First-principles data

We ran DFT-r2SCAN on LiSm2YTe5 (space group C2/m) and found that its volume of the conventional unit cell is 1215 Å³ and its number of atoms in the cell is 36.
When bcc tantalum is calculated with DFT (LDA), the volume of the conventional unit cell (2 atoms) is 34.38 Å³.